AgZnSO4F in C2/c, no. 15; BEEF-vdW; unit cell volume: 417.3 Å³; number of atoms in the cell: 32
CdSnS3 in R32; DFT (PBEsol); unit cell volume (hexagonal axes): 659.7 Å³; number of atoms in the cell: 30; volume per atom: 21.99 Å³
Cu5InO4 in Pbcn, no. 60; r2SCAN meta-GGA; unit-cell volume (80 atoms): 995.2 Å³
MoLi7 in Fm-3m; DFT (PBE) (remark: doubtful: the cell isn't fully relaxed); cell volume (Z = 4): 570.2 Å³; volume per atom: 17.82 Å³
NiPt8 in I4/mmm, no. 139; r2SCAN meta-GGA; unit cell volume: 271.8 Å³; number of formula units Z: 2
V3Mo5 in Im-3m, no. 229; optB88-vdW; conventional cell volume (16 atoms): 236.3 Å³
In2Ga5N4As3 in Cm, no. 8; DFT (PBEsol); conventional cell volume: 465.1 Å³; number of atoms in the cell: 28
ordered Cs0.5K0.5Br0.5I0.5 in R3m, no. 160; PBEsol+D3; unit cell volume (hexagonal axes, 12 atoms): 510.2 Å³; volume per atom: 42.52 Å³
BiInS2 in P21/m; HSE06 hybrid DFT; cell volume V (8 atoms): 214.8 Å³
Rb2PdAgF6 in Fm-3m, no. 225; HSE06 hybrid DFT; unit cell volume (Z = 4): 677.7 Å³
Rh2Pd2SbAs in P4mm, no. 99; SevenNet-l3i5 (machine-learned potential); unit cell volume: 101.1 Å³; number of formula units Z: 1
AgCd2AlTe4 in I-42m, no. 121; r2SCAN meta-GGA; unit cell volume: 527.2 Å³; number of formula units Z: 2
Np in Im-3m, no. 229; DFT (PBEsol); volume of the unit cell (2 atoms): 33.68 Å³
MgGeN2 in P3m1, no. 156; DFT (PBE); volume of the conventional unit cell (Z = 1): 49.73 Å³
wurtzite InN in P63mc, no. 186; DFT (PBEsol); cell volume: 61.57 Å³; number of atoms in the cell: 4
ZrSn3O6 in P4/mmm; DFT-LDA; volume of the conventional unit cell: 135.2 Å³; number of atoms in the cell: 10